According to HSE06, RbLuCdF6 (Imma) has a calculated band gap of 6.2 eV.

At the PBEsol level, Ti3SiO8 (P2/m) shows a calculated band gap of 1.5 eV.

According to DD-r²SCANH with spin-orbit coupling, NaTl2Cl3 (I4/mmm) has a calculated band gap of 4.4 eV.

At the HSE06 level, Cd2WS4Br2 (Cm) shows a calculated band gap of 2.1 eV.

At the HSE06 with spin-orbit coupling level, Li2SrAs2 (I4/mmm) shows a calculated band gap of 0.2 eV.

At the r²SCAN+U level, Na2NiF6 (Fm-3m) shows a calculated band gap of 2.8 eV.

According to PBE, the (010) surface of TiNbSiGe (Cm) (9.1 Å film) has a calculated band gap of 0.0 eV.

At the r2SCAN level, HfTiN2 (P4/nmm) shows a calculated band gap of 0.0 eV.